First-principles data

Formula & Symmetry & Method & Resistivity times mean free path along worst axis [×10⁻¹⁶ Ω m²] \\
\hline
CaIrGe & Pnma & DFT-r2SCAN & 31.0 \\